{"formula": "Nb₂WTe₆ (niobium tungsten telluride)", "sg": "C2/m", "xc": "r²SCAN+rVV10", "elastic constant (C44) [GPa]": 26.2, "elastic constant (C55) [GPa]": 28.1, "elastic constant (C66) [GPa]": 21.0, "elastic constant (C15) [GPa]": 13.1, "elastic constant (C25) [GPa]": 4.1, "elastic constant (C35) [GPa]": 23.4}
{"formula": "Ca-Ir-Au compound Ca₄IrAu", "sg": "C2/c", "xc": "r2SCAN", "elastic constant (C11) [GPa]": 70.4, "elastic constant (C12) [GPa]": 15.7, "elastic constant (C13) [GPa]": 22.7, "elastic constant (C22) [GPa]": 66.6, "elastic constant (C23) [GPa]": 25.5, "elastic constant (C33) [GPa]": 73.7}
{"formula": "C₁₆H₁₁NO₂", "sg": "P1̄", "xc": "r²SCAN+rVV10", "elastic constant (C45) [GPa]": 11.7, "elastic constant (C46) [GPa]": 6.9, "elastic constant (C56) [GPa]": 5.7}
{"formula": "C₇H₁₄Ag₂N₄S₂", "sg": "P1̄", "xc": "r²SCAN+rVV10", "elastic constant (C11) [GPa]": 31.3, "elastic constant (C12) [GPa]": 13.0, "elastic constant (C13) [GPa]": 14.9, "elastic constant (C22) [GPa]": 24.7, "elastic constant (C23) [GPa]": 13.6, "elastic constant (C33) [GPa]": 20.0}
{"formula": "Cu2CdSiTe2S2", "sg": "Fmm2", "xc": "r2SCAN", "elastic constant (C11) [GPa]": 102, "elastic constant (C12) [GPa]": 31.8, "elastic constant (C13) [GPa]": 55.0, "elastic constant (C22) [GPa]": 113, "elastic constant (C23) [GPa]": 47.6, "elastic constant (C33) [GPa]": 81.3}
{"formula": "Ba-La-Pd compound Ba₅LaPd₄", "sg": "C2/m", "xc": "r2SCAN", "elastic constant (C11) [GPa]": 42.0, "elastic constant (C12) [GPa]": 12.6, "elastic constant (C13) [GPa]": 11.0, "elastic constant (C22) [GPa]": 39.6, "elastic constant (C23) [GPa]": 17.0, "elastic constant (C33) [GPa]": 29.1}
{"formula": "La-Rh compound La₂Rh₇", "sg": "R3̄m", "xc": "r2SCAN", "elastic constant (C11) [GPa]": 246, "elastic constant (C12) [GPa]": 137, "elastic constant (C13) [GPa]": 110, "elastic constant (C33) [GPa]": 277, "elastic constant (C44) [GPa]": 49.7, "elastic constant (C14) [GPa]": 10.5}
{"formula": "C8H7Cl2N3S", "sg": "P-1", "xc": "r²SCAN+rVV10", "elastic constant (C44) [GPa]": 10.0, "elastic constant (C55) [GPa]": 6.9, "elastic constant (C66) [GPa]": 4.0, "elastic constant (C14) [GPa]": 2.1, "elastic constant (C15) [GPa]": 0.8, "elastic constant (C16) [GPa]": 0.8}
{"formula": "BaMgZn2Ga2", "sg": "P-3m1", "xc": "r2SCAN", "elastic constant (C11) [GPa]": 116, "elastic constant (C12) [GPa]": 31.6, "elastic constant (C13) [GPa]": 23.4, "elastic constant (C33) [GPa]": 88.1, "elastic constant (C44) [GPa]": 25.3, "elastic constant (C14) [GPa]": 5.3}
{"formula": "NiMnTe (nickel manganese telluride)", "sg": "F4̄3m", "xc": "r2SCAN", "elastic constant (C11) [GPa]": 162, "elastic constant (C12) [GPa]": 75.1, "elastic constant (C44) [GPa]": 53.0}
{"formula": "ZnTiO₃ (zinc titanium oxide)", "sg": "P1̄", "xc": "r2SCAN", "elastic constant (C45) [GPa]": 12.0, "elastic constant (C46) [GPa]": -8.1, "elastic constant (C56) [GPa]": -7.7}
{"formula": "Ba-Ni-Pd compound Ba₆NiPd₂", "sg": "C2/m", "xc": "r²SCAN+rVV10", "elastic constant (C46) [GPa]": 2.5}
{"formula": "Al₁₂Si (aluminum silicide)", "sg": "Im3̄", "xc": "r2SCAN", "elastic constant (C11) [GPa]": 119, "elastic constant (C12) [GPa]": 59.5, "elastic constant (C44) [GPa]": 31.2}
{"formula": "Mn-Pd compound MnPd₂", "sg": "C2/m", "xc": "r2SCAN", "elastic constant (C44) [GPa]": 77.5, "elastic constant (C55) [GPa]": 49.4, "elastic constant (C66) [GPa]": 88.6, "elastic constant (C15) [GPa]": 24.3, "elastic constant (C25) [GPa]": -10.6, "elastic constant (C35) [GPa]": -25.9}
{"formula": "La-Ti-Ir-Ga compound LaTiIr₂Ga", "sg": "I4̄m2", "xc": "r2SCAN", "elastic constant (C11) [GPa]": 161, "elastic constant (C12) [GPa]": 129, "elastic constant (C13) [GPa]": 129, "elastic constant (C33) [GPa]": 201, "elastic constant (C44) [GPa]": 12.4, "elastic constant (C66) [GPa]": 36.6}
{"formula": "Ni₃B (nickel boride)", "sg": "Pnma", "xc": "r2SCAN", "elastic constant (C44) [GPa]": 81.7, "elastic constant (C55) [GPa]": 104, "elastic constant (C66) [GPa]": 146}